With r2SCAN + SOC, we obtain for holes in the valence band of SnP4 (P21/c, No. 14) (remark: The undoped crystal's own electrons and holes change the coefficient by 10 μV/K or more up to 10²⁰ per cm³ at 300 K, up to 10²⁰ at 600 K and up to 10²¹ at 900 K, and the second set's often at heavier doping and lower temperature too. Those values, of which some even have their sign reversed, hang on the overlap, and on giving electrons and holes the same relaxation time. r2SCAN can close a real gap. HSE06 gives these bands no gap) a Seebeck coefficient (1e+18 cm⁻³ doping, 600 K) of -20 uV/K, a Seebeck coefficient (1e+19 cm⁻³ doping, 600 K) of -19 uV/K, a Seebeck coefficient (1e+20 cm⁻³ doping, 600 K) of -10 uV/K and a Seebeck coefficient (1e+21 cm⁻³ doping, 600 K) of 47 uV/K.
Calculations on electrons in Li2Sr6Cr2ON8 (P-1) with r2SCAN + SOC yield a Seebeck coefficient (1e+18 cm⁻³ doping, 600 K) of -714 uV/K, a Seebeck coefficient (1e+19 cm⁻³ doping, 600 K) of -516 uV/K, a Seebeck coefficient (1e+20 cm⁻³ doping, 600 K) of -320 uV/K and a Seebeck coefficient (1e+21 cm⁻³ doping, 600 K) of -141 uV/K.
Calculations on conduction-band electrons in Cu2SnTe3 (Imm2, No. 44) with r2SCAN + SOC (remark: The undoped crystal's own electrons and holes change the coefficient by 10 μV/K or more up to 10²⁰ per cm³ at 300 K, up to 10²⁰ at 600 K and up to 10²⁰ at 900 K, and the second set's often at heavier doping and lower temperature too. Those values hang on the overlap, and on giving electrons and holes the same relaxation time. r2SCAN can close a real gap. HSE06 gives these bands no gap) yield a Seebeck coefficient (1e+18 cm⁻³ doping, 600 K) of -7 uV/K, a Seebeck coefficient (1e+19 cm⁻³ doping, 600 K) of -9 uV/K, a Seebeck coefficient (1e+20 cm⁻³ doping, 600 K) of -30 uV/K and a Seebeck coefficient (1e+21 cm⁻³ doping, 600 K) of -69 uV/K.
With HSE06 + SOC, we obtain for holes in the valence band of TiNb2O7 (Cm, No. 8) (remark: The holes are so heavy that they may hop rather than move in bands, which the calculation assumes) a Seebeck coefficient (1e+18 cm⁻³ doping, 600 K) of 742 uV/K, a Seebeck coefficient (1e+19 cm⁻³ doping, 600 K) of 543 uV/K, a Seebeck coefficient (1e+20 cm⁻³ doping, 600 K) of 344 uV/K and a Seebeck coefficient (1e+21 cm⁻³ doping, 600 K) of 135 uV/K.
With HSE06 + SOC, we obtain for holes in the valence band of ordered Mg0.5Hg0.5S (P3m1, No. 156) a Seebeck coefficient (1e+18 cm⁻³ doping, 600 K) of 674 uV/K, a Seebeck coefficient (1e+19 cm⁻³ doping, 600 K) of 476 uV/K, a Seebeck coefficient (1e+20 cm⁻³ doping, 600 K) of 280 uV/K and a Seebeck coefficient (1e+21 cm⁻³ doping, 600 K) of 101 uV/K.
Calculations on holes in the valence band of high-temperature LaBO3 with r2SCAN + SOC yield a Seebeck coefficient (1e+18 cm⁻³ doping, 600 K) of 667 uV/K, a Seebeck coefficient (1e+19 cm⁻³ doping, 600 K) of 469 uV/K, a Seebeck coefficient (1e+20 cm⁻³ doping, 600 K) of 274 uV/K and a Seebeck coefficient (1e+21 cm⁻³ doping, 600 K) of 108 uV/K.
Calculations on conduction-band electrons in BiSbO3 (Pnnm, No. 58) with HSE06 + SOC yield a Seebeck coefficient (1e+18 cm⁻³ doping, 600 K) of -620 uV/K, a Seebeck coefficient (1e+19 cm⁻³ doping, 600 K) of -422 uV/K, a Seebeck coefficient (1e+20 cm⁻³ doping, 600 K) of -229 uV/K and a Seebeck coefficient (1e+21 cm⁻³ doping, 600 K) of -73 uV/K.
With r2SCAN + SOC, we obtain for holes in the valence band of Sc3TaO7 (C2221, No. 20) a Seebeck coefficient (1e+18 cm⁻³ doping, 600 K) of 741 uV/K, a Seebeck coefficient (1e+19 cm⁻³ doping, 600 K) of 543 uV/K, a Seebeck coefficient (1e+20 cm⁻³ doping, 600 K) of 346 uV/K and a Seebeck coefficient (1e+21 cm⁻³ doping, 600 K) of 157 uV/K.